Calculated properties

Task: estimate the vdW-DF result for monoclinic Sc2Te3 [P2_1/m, no. 11].
Answer: unit-cell volume 324.5 Å³ and number of formula units Z 2